{"formula": "ilmenite-type ZnSiO3", "measured": "ZnSiO3 (amorphous): refractive index 1.65 (at 589 nm)", "xc": "GGA-PBEsol", "minimum optical phonon frequency ω_min at the Γ point (imaginary modes negative) [cm^-1]": 141.2, "mean electronic dielectric constant ε∞": 3.852, "n_avg (long-wavelength limit, mean over directions)": 1.963, "ne − no": 0.029}
{"formula": "ZnO (zinc oxide)", "sg": "No. 216", "measured": "band gap 3.27 eV (zinc blende)", "xc": "QSGW", "computed VBM–CBM gap [eV]": 3.84}
{"formula": "CsRbLiPO4", "sg": "No. 62", "xc": "r²SCAN", "V/N [Å³/atom]": 16.7}
{"formula": "Sr-Ca-Mg compound SrCa3Mg8", "sg": "No. 160", "xc": "r²SCAN", "computed VBM–CBM gap [eV]": 0.00}
{"formula": "SrSnO3 (strontium tin oxide)", "sg": "No. 74", "case": "hole self-trapping", "xc": "r²SCAN", "remark": "The perfect crystal gains by a distortion that a defect or a carrier set off in another calculation, so it is probably unstable at 0 K, and these numbers are for the undistorted form", "self-trapping energy EST [eV]": 0.40, "trap level above the valence band edge [eV]": 1.38, "structural distortion energy ΔE_dist [eV]": 0.98}
{"formula": "Hg4Se3Te", "sg": "No. 156", "xc": "r²SCAN", "ΔEf [eV/atom]": -0.22}
{"formula": "Ba2ZnH6", "sg": "P-3m1", "xc": "SevenNet-0 (machine-learned potential)", "minimum optical phonon frequency ω_min at the Γ point (imaginary modes negative) [cm^-1]": 80.81}
{"formula": "Ag-Cd-Ga compound AgCd2Ga", "sg": "No. 160", "case": "constrained to the AgZn2Ga lattice", "xc": "optB88-vdW", "near-Fermi-level density of states (DOS, window half-width ≈ 0.2 eV) [states/eV per atom]": 0.256, "Fermi-surface average of vF [10⁵ m/s]": 10.64}
{"formula": "Mg-Pd-Pt compound Mg6PdPt2", "sg": "No. 164", "xc": "r²SCAN", "ΔEf [eV/atom]": -0.62}
{"formula": "PaCl5", "sg": "C2/c", "case": "(110) surface", "xc": "r2SCAN+rVV10", "surface energy γ [J m-2]": 0.08}
{"formula": "Pd8PtBi2", "sg": "Immm", "xc": "r²SCAN", "L* (CIELAB colour)": 84, "redness (a*)": 1, "b* value": 3, "CIELAB chroma C*": 3}
{"formula": "MgMoF6 (magnesium molybdenum fluoride)", "sg": "No. 12", "case": "isolated sheet, 1 monolayer", "xc": "HSE06+D3", "cleavage energy [J m-2]": 0.22}